Computed values

Formula, Space group, System, Method, Result
orthorhombic perovskite scandium orthoaluminate, -, H_{i} center, DD-RSH-CAM, ε(+/-) − E_v 5.83 eV; E_c − ε(+/-) 2.41 eV
Ag2CuRhCl6, P1, -, r2SCAN+rVV10, energy separation between the two highest valence bands 0.05 eV
Sc2Zr2GeS8, "C2/m, monoclinic", -, r²SCAN, average surface energy of the equilibrium crystal shape 0.22 J m-2; percentage area of the main crystallographic form in the equilibrium habit 65 %; particle flatness (Wulff model) 4.72; particle elongation (Gibbs–Wulff construction) 1.12; equilibrium morphology sphericity 0.61; nanoparticle formation energy (size 5 nm) -1.628 eV per atom
TaW4MoN6, P-6m2, -, HSE06, calculated electronic band gap 0.00 eV
Al4AsSb3, I-42m, -, r²SCAN, directionally averaged hole effective mass (harmonic mean) 0.215 m_0; highest Γ-point phonon frequency of the simulation cell 354.4 cm^-1
Ba2ErNbO6, Fm-3m, -, r2SCAN shifted to the HSE06 gap, energy at which direct absorption first reaches 10 per micrometre 4.93 eV; 589 nm absorption coefficient due to k-conserving transitions 0.00 per μm; photovoltaic efficiency limit of a 0.5 μm film from direct optical transitions 0.0 %
SrCaZnSbAs, "Cmc2_1, orthorhombic", -, r2SCAN + spin-orbit coupling, VB split-off energy 0.38 eV; spin splitting ΔE_VB 9 meV; k-linear spin-splitting coefficient of the valence band 0.28 eV Å; conduction-band spin splitting 0.00 meV; conduction-band spin-splitting constant α 0.18 eV Å
MgAl2TeO6, "C2/c, monoclinic", -, r²SCAN, stiffness coefficient c44 82.8 GPa; stiffness coefficient c55 62.6 GPa; stiffness coefficient c66 61.5 GPa; stiffness coefficient c15 -1.7 GPa; stiffness coefficient c25 19.7 GPa; stiffness coefficient c35 20.0 GPa